{"compound": "RePd7", "space_group": "Fm-3m", "method": "r2SCAN", "density [g/cm³]": 13.05, "energy above competing phases [meV/atom]": 116, "cohesive energy [eV/atom]": 4.42, "states at Fermi level [per eV per atom]": 0.97}
{"compound": "Cs₂HgS", "space_group": "R3m", "method": "r²SCAN+rVV10", "density [g/cm³]": 4.45, "energy above competing phases [meV/atom]": 143, "cohesive energy [eV/atom]": 2.17}
{"compound": "VAu3", "space_group": "Pm-3m", "method": "r2SCAN", "density [g/cm³]": 15.59, "cohesive energy [eV/atom]": 3.74, "states at Fermi level [per eV per atom]": 0.67}
{"compound": "Rb₃TlSn₄", "space_group": "Ama2", "method": "PBE", "density [g/cm³]": 4.31, "cohesive energy [eV/atom]": 2.36}
{"compound": "Lu2Os", "space_group": "I4/mcm", "method": "PBE", "density [g/cm³]": 13.07, "energy above competing phases [meV/atom]": 14, "cohesive energy [eV/atom]": 5.87, "states at Fermi level [per eV per atom]": 0.59}
{"compound": "C15 NaPt2", "space_group": "Fd-3m", "method": "PBE", "density [g/cm³]": 12.61, "energy above competing phases [meV/atom]": -221, "cohesive energy [eV/atom]": 4.41, "states at Fermi level [per eV per atom]": 0.37}
{"compound": "Dy₅Pd₂In", "space_group": "P2₁2₁2₁", "method": "r2SCAN", "density [g/cm³]": 9.16, "energy above competing phases [meV/atom]": 57, "states at Fermi level [per eV per atom]": 0.85}
{"compound": "Li₄Zn₃O₅", "space_group": "I4̄m2", "method": "PBE", "density [g/cm³]": 4.07, "energy above competing phases [meV/atom]": 34, "cohesive energy [eV/atom]": 3.73}
{"compound": "BiIrSe₂S", "space_group": "Pnma", "method": "r²SCAN+rVV10", "density [g/cm³]": 8.78, "energy above competing phases [meV/atom]": 37, "cohesive energy [eV/atom]": 4.15}
{"compound": "BaMg(CO₃)₂", "space_group": "R3̄", "method": "r2SCAN", "density [g/cm³]": 3.84, "cohesive energy [eV/atom]": 5.93, "lab value": "BaMg(CO3)2 (norsethite, R32): density 3.84 g/cm³ (calculated from lattice constants, X-ray density)"}
{"compound": "Be₂GaO₄H", "space_group": "P3̄m1", "system": "no spin", "method": "r²SCAN+rVV10", "density [g/cm³]": 4.18, "cohesive energy [eV/atom]": 5.41}
{"compound": "Ba₂CuGaS₄", "space_group": "Fddd", "method": "PBE", "density [g/cm³]": 4.44, "energy above competing phases [meV/atom]": 60, "cohesive energy [eV/atom]": 4.07}
{"compound": "LiMn₂TaO₆", "space_group": "R3", "method": "r2SCAN", "density [g/cm³]": 6.24, "energy above competing phases [meV/atom]": 33, "cohesive energy [eV/atom]": 5.78}
{"compound": "Li₂CaF₄", "space_group": "Cmcm", "method": "r2SCAN", "density [g/cm³]": 3.01, "cohesive energy [eV/atom]": 4.81}
{"compound": "CdI2-type MgI2", "space_group": "P-3m1", "method": "optB86b-vdW", "density [g/cm³]": 4.50, "energy above competing phases [meV/atom]": -604, "lab value": "density 4.48 g/cm³ (C6)"}
{"compound": "Sc₂UHfN₄", "space_group": "I4/mmm", "method": "r2SCAN", "density [g/cm³]": 9.51, "cohesive energy [eV/atom]": 6.80, "states at Fermi level [per eV per atom]": 0.44}